Simulation summary

* Cr3W2ZrN6 (P312, trigonal): MACE-MPA-0 (machine-learned potential) volume of the conventional unit cell 115.8 Å³, number of atoms in the cell 12
* GaAlTa2B2 (Pm, monoclinic): hybrid DFT (HSE06) conventional cell volume 74.73 Å³, number of formula units Z 1
* Mg3Li (Fm-3m, cubic): AM05 volume of the conventional unit cell (16 atoms) 342.0 Å³
* ZnGePAs (Cc): r²SCAN+D3(BJ) cell volume V (Z = 4) 333.3 Å³
* HgCdO2 (I-42d, tetragonal): r²SCAN+rVV10 volume of the unit cell 268.6 Å³, number of formula units Z 4
* rock-salt NaF (Fm-3m): DFT (PBE) unit cell volume (8 atoms) 103.6 Å³, volume per atom 12.95 Å³
* In2TeS (P1, triclinic): HSE06+D3(BJ) unit-cell volume 106.7 Å³, number of formula units Z 1
* Sn4Si3C (P3m1, trigonal): PET-MAD-S 1.6 (machine-learned potential) unit-cell volume (Z = 1) 197.6 Å³
* In3AlGaBAs6 (Cm, monoclinic): r²SCAN+D3(BJ) unit cell volume (24 atoms) 561.9 Å³
* Al2CuO4 spinel: DFT (PBEsol) cell volume 528.2 Å³, number of formula units Z 8
* AlB2-type HoB2: DFT (PBEsol) cell volume V 34.86 Å³, number of atoms in the cell 3, volume per atom 11.62 Å³
* Sb2Se3 (R3m, rhombohedral): rev-vdW-DF2 volume of the unit cell (hexagonal axes) 413.7 Å³, number of atoms in the cell 15, volume per atom 27.58 Å³
* TiZrHf2Si4 (Pm, monoclinic): DFT (r2SCAN) cell volume V 132.8 Å³, number of formula units Z 1
* Li2KPS4 (I-42m, tetragonal): DFT (PBE) unit-cell volume (16 atoms) 350.4 Å³, volume per atom 21.90 Å³
* HfZrN2 (P4/mmm): LAK unit cell volume 48.26 Å³, number of formula units Z 1
* Hf2SiGeTe8 (Pmmm, orthorhombic): DFT (r2SCAN) volume of the unit cell 376.3 Å³, number of formula units Z 1